Simulation summary

| Crystal | Symmetry | Functional | Magnetisation [T] | Spin polarisation at Fermi level [%] | experimental value |
|---|---|---|---|---|---|
| FeB | Cmcm | r²SCAN | 1.39 | -48 | FeB (Pnma): saturation moment per atom 0.56 μB (extrapolated to 0 K) |